Calculations on L12 Ni3Ge (start: PBEsol) with G0W0@PBEsol yield a PBEsol+G0W0 quasiparticle lifetime of electrons 2 eV above the Fermi level of 7.5 fs, an inelastic mean free path λ for electrons at 2 eV from one-shot GW with a PBEsol starting point of 6.9 nm, a hole lifetime at 2 eV (G0W0 on PBEsol) of 2.1 fs, a hole inelastic mean free path at 2 eV (G0W0 on top of PBEsol) of 0.3 nm and an inelastic mean free path λ for electrons at 5 eV from one-shot GW with a PBEsol starting point of 1.83 nm.